First-principles data

compound; symmetry; functional; remark; result
FeAsP; P2/m; r²SCAN; -; "cell volume V 82.80 Å³; number of formula units Z 2; volume per atom 13.80 Å³"
Sr2SnRuO6; P4/mmm; PBE; doubtful; "cell volume V 131.6 Å³; number of formula units Z 1"
SrCo₂Ge₂O₈; P1; PBE+U; -; "cell volume V (13 atoms) 203.5 Å³; volume per atom 15.65 Å³"
Sr5CaS6; C2/m; r2SCAN+rVV10; -; "cell volume V 635.8 Å³; number of formula units Z 2"
CaMnSnO₄; Pnma; r2SCAN+U; -; "cell volume V (Z = 4) 353.1 Å³; volume per atom 12.61 Å³"
Mg₅Ag₄Zn₂; P1̄; r²SCAN; -; "cell volume V 195.2 Å³; number of formula units Z 1"
ordered Hf₀.₅Zr₀.₅O₂; Pc; PBEsol; -; "cell volume V 133.4 Å³; number of atoms in the cell 12"
Pd (palladium); I4/mmm; SevenNet-l3i5 (machine-learned potential); -; "cell volume V (2 atoms) 31.35 Å³; volume per atom 15.67 Å³"
InAlPAs; P3m1; r²SCAN; -; "cell volume V 291.3 Å³; number of formula units Z 3"
HgS (mercury sulfide); P6₃mc; PBEsol; -; "cell volume V 305.5 Å³; number of atoms in the cell 12"
CaAt₂ (calcium astatide); P3̄m1; HSE06+D3; -; "cell volume V 134.5 Å³; number of formula units Z 1"
ScTiSe₃; C2/m; r²SCAN; -; cell volume V (Z = 4) 454.6 Å³
KCl₃ (potassium trichloride); Pbca; r2SCAN+rVV10; -; cell volume V (16 atoms) 444.0 Å³
Rb₂TlSbO₄; I4̄; r²SCAN; -; cell volume V (Z = 2) 358.2 Å³
Hf4SnBN4; I4/m; MACE-MPA-0 (machine-learned potential); -; cell volume V (20 atoms) 250.2 Å³
IrPt4Al5; P4/m; PBEsol; -; cell volume V (10 atoms) 141.6 Å³
cubic spinel cadmium indate; -; r²SCAN; -; cell volume V (56 atoms) 784.6 Å³
Ba4Si3GeO12; P1; rigid-ion Morse (force field); -; "cell volume V 335.2 Å³; number of formula units Z 1"
NbSb₃(PO₄)₆; R3; r²SCAN; -; cell volume V (hexagonal axes, 102 atoms) 1414 Å³
KAg₂SbSe₄; I222; PBE; -; "cell volume V 492.6 Å³; number of atoms in the cell 16; volume per atom 30.79 Å³"
GaP (gallium phosphide); -; PBE; -; "cell volume V 166.7 Å³; number of atoms in the cell 8; volume per atom 20.84 Å³"
In₅N₂As₃; C2; PET-OMat-S+D3(BJ) (machine-learned potential); -; cell volume V (20 atoms) 448.8 Å³
zinc-blende CdTe; F-43m; r²SCAN; -; "cell volume V 282.1 Å³; number of formula units Z 4; volume per atom 35.26 Å³"
Sr₉Te₂SeC₉; P6̄2m; PBEsol; -; cell volume V (21 atoms) 484.6 Å³